First-principles data

Within r2SCAN+U and HSE06, Fe6OF11 [Cm, monoclinic] is found to have a ν of the strongest IR band of 431 cm⁻¹, an IR intensity of the most intense mode of 649 km/mol, a total intensity of the IR-active modes of 5212 km/mol and a highest polar longitudinal optical phonon frequency of 740 cm⁻¹.
TiNi [P4/nmm] was studied in DFT-r2SCAN, where its formation enthalpy equals -0.28 eV/atom. In experiments on TiNi (phase not stated), the formation enthalpy is -67 kJ/mol (298 K).
Within DFT-r2SCAN, Y4RuSb [C2/c] is found to have a density of states at the Fermi level with spin-orbit coupling of 0.86 per eV per atom.
Within DFT-r2SCAN, InTi4N5 [R-3m, rhombohedral] is found to have an atomic volume of 11.0 Å3/atom.
Sn2SeS [Pmn2_1, orthorhombic] was studied in DFT-HSE06, where its calculated band-gap energy equals 1.04 eV.
tetragonal AgGaS2(101) with a tetragonal ZnSiAs2(101) overlayer was studied in r2SCAN+rVV10 with dielectric-dependent hybrid r2SCAN band edges (remark: this method missed its lab check), where its valence band offset of ZnSiAs2 with respect to AgGaS2 equals 0.82 eV.
TlGdSe2 [R-3m] was studied in r2SCAN+rVV10, where its energy separation to the next valence band of the same spin equals 0.96 eV.
Within r2SCAN+rVV10 with dielectric-dependent hybrid r2SCAN band edges, cubic Ge(110) with a tetragonal AlGaAs2(112) [zincblende (110)] overlayer, lattice match 2 (remark: not checked against measurements) is found to have a valence band offset of AlGaAs2 with respect to Ge of -0.97 eV and a conduction band offset of AlGaAs2 with respect to Ge of 0.27 eV.
The (010) surface of C16H14CaN2O4 [C2/c] (ending in 2 O over 2 H and 2 H, from the bulk band edges) was studied in DFT-HSE06, where its E_vac − E_CBM equals 3.23 eV.
Y2MnCo [Amm2, orthorhombic] was studied in r2SCAN with spin–orbit coupling, where its local orbital moment on Co for spin quantisation along the a axis equals 0.053 μ_B and its m_orb(Co) for M ∥ b equals 0.055 μ_B.
H vacancy in LiTlHPO3 [C2] was studied in r2SCAN+rVV10 with HSE06 band edges, where its number of unpaired spins in charge state +1 equals 0.00, its number of unpaired spins in charge state -1 equals 0.00, its number of unpaired spins in charge state -2 equals 1 and its number of unpaired spins in charge state -3 equals 0.00.
Within r2SCAN+rVV10, Tl5Sn3Cl12 [P-62m, hexagonal] is found to have a density of states at the Fermi level with spin-orbit coupling of 0.38 per eV per atom.